DFT results

## Pt2ZnMgO6 (R3)
PBEsol results
volume of the unit cell (hexagonal axes): 315.1 Å³
number of formula units Z: 3

## In5C3N (P63mc)
PET-MAD-S 1.6 (machine-learned potential) results
volume of the unit cell (18 atoms): 300.5 Å³

## Cr3Fe2Pt (P3m1)
MACE-MPA-0 (machine-learned potential) results
volume of the unit cell (Z = 1): 76.15 Å³

## YCu3Zn2 (Cmmm)
PET-MAD-S 1.6 (machine-learned potential) results
volume of the unit cell: 183.5 Å³
number of atoms in the cell: 12